BiGa6In12 (P-1) by DFT (r2SCAN) → density of states at the Fermi level with spin-orbit coupling 0.40 per eV per atom
a-LaO (atomic ratio La:O = 40:60), substitutional niobium impurity at the lanthanum site, site-averaged, EF at the VBM, referenced to bcc Nb and dhcp La by DFT (r2SCAN) (remark: the same calculation in HSE06 failed its lab check; a learned potential made the glass) → formation energy for q = +2 -3.13 eV, formation energy for q = +1 -0.06 eV, formation energy for q = 0 3.02 eV, formation energy for q = -1 6.44 eV
MgNSc2 (P63/mmc), (10-10)-oriented surface, 11.1 Å thick film by DFT (LDA) (remark: doubtful: it includes the strain energy of another functional's geometry) → E_surf 1.58 J/m^2
Fe3NiY2 (R-3m) by DFT (r2SCAN) → bandwidth of hyperbolic dispersion 0.00 eV, mean interband ε″ (800–2500 nm) 42